Compound & Symmetry & System & Functional & Result \\
\hline
triclinic Na$_5$H$_7$S$_4$O$_{18}$ & P$\bar{1}$ & - & DFT-r2SCAN & energy above hull (E$_{hull}$) 4 meV per atom; cohesive energy (E$_{coh}$) 4.08 eV/atom; mass density 2.43 g/cm³ \\
Ta3ReS6Se2 & Imm2 & -1.5% equibiaxial strain in (010) & r2SCAN+D3(BJ) & maximum first-shell Ta–neighbour separation r$_{max}$ 2.563 Å; out-of-plane strain ε$_⊥$ for the (010) orientation 0.789 % \\
orthorhombic RbLaCdSe$_3$ & Cmcm & - & r2SCAN+rVV10 shifted to the HSE06 gap & long-wavelength index of refraction 2.30; clamped-ion dielectric permittivity ε(∞) 5.28; refractive index at 589 nm 2.44; Δn(λ → ∞) 0.106; Δn at 589 nm 0.130; Abbe number 11 \\
tetragonal Y$_3$Co$_4$B$_4$C$_3$ & I4/mmm & - & r2SCAN + SOC & magnetocrystalline anisotropy constant -0.71 MJ/m³; magnetocrystalline energy -0.18 meV per magnetic atom \\
TaPdPt6 & P4/mmm & - & DFT-r2SCAN & volume 15 A^3/atom \\
orthorhombic InAl$_4$Sb$_5$ & Imm2 & Mg incorporated on the In sublattice, in the growth that favours it most & r2SCAN+rVV10 with HSE06 band edges & formation energy at the VBM for charge state 0 0.80 eV; formation energy at the VBM for charge state -1 0.83 eV \\
orthorhombic Ca$_5$In$_2$ & Ibam & - & DFT-r2SCAN & −ε$_1$/ε$_2$ at 633 nm 0.40; solar absorptance of an opaque sample 42 %; visible light transmission (VLT) through a 10 nm film 32 %; hyperbolic spectral bandwidth Δ(ħω) 0.00 eV; avg. Im ε$_{inter}$ for λ from 800 to 2500 nm 31 \\
Y6MoO12 & R-3 & - & DFT-r2SCAN & clamped-ion dielectric permittivity ε(∞) 4.46; ionic permittivity 23.1; index of refraction 2.11; optical anisotropy Δn 0.057; normal-incidence reflectance below the band gap 0.128; electronic polarizability volume 32.7 Å³ per formula unit \\